Calculated properties

Within PET-OMat-S (machine-learned potential), Ta2CrB2 in P4/mbm is found to have a unit cell volume of 114.1 Å³, a number of atoms in the cell of 10 and a volume per atom of 11.41 Å³.
Within r2SCAN, CuO4RhZn2 in R-3m, No. 166 is found to have a unit cell volume (hexagonal axes, 24 atoms) of 283.4 Å³.